{"formula": "Hf-Ni-Zn compound Hf4NiZn", "sg": "P4/mcc, #124", "xc": "DFT-r2SCAN", "shortest Ni–Ni bond length [Å]": 2.56, "shortest Zn–Zn bond length [Å]": 2.56, "minimum Hf–Ni interatomic distance [Å]": 2.72}
{"formula": "Sr-Ru-In compound SrRuIn4", "sg": "Pmma, #51", "xc": "DFT-r2SCAN", "minimum Ru–In interatomic distance [Å]": 2.61, "minimum Sr–Ru interatomic distance [Å]": 3.26}
{"formula": "Ta-W-Rh compound Ta4W3Rh", "sg": "Pmmm, #47", "xc": "DFT-r2SCAN", "minimum Ta–W interatomic distance [Å]": 2.74, "minimum Ta–Rh interatomic distance [Å]": 2.78}
{"formula": "Y-Ru-Pd compound Y2RuPd", "sg": "Fm-3m, #225", "xc": "DFT-r2SCAN", "minimum Y–Pd interatomic distance [Å]": 2.98, "minimum Y–Ru interatomic distance [Å]": 2.98}
{"formula": "Ca2HfMoO6 (calcium hafnium molybdenum oxide)", "sg": "P21/c, #14", "xc": "r2SCAN+U", "minimum Mo–O interatomic distance [Å]": 2.02, "minimum Hf–O interatomic distance [Å]": 2.05, "minimum Ca–O interatomic distance [Å]": 2.34}
{"formula": "Eu3UO7 (europium uranium oxide)", "sg": "P-1, #2", "xc": "DFT-r2SCAN", "minimum U–O interatomic distance [Å]": 1.98, "minimum Eu–O interatomic distance [Å]": 2.24}
{"formula": "CsRbSrI4 (cesium rubidium strontium iodide)", "sg": "I4mm, #107", "xc": "r2SCAN+rVV10", "minimum Sr–I interatomic distance [Å]": 3.15, "minimum Rb–I interatomic distance [Å]": 3.60, "minimum Cs–I interatomic distance [Å]": 3.67}
{"formula": "CrB-type BW", "xc": "DFT-r2SCAN", "shortest B–B bond length [Å]": 1.86, "minimum W–B interatomic distance [Å]": 2.32}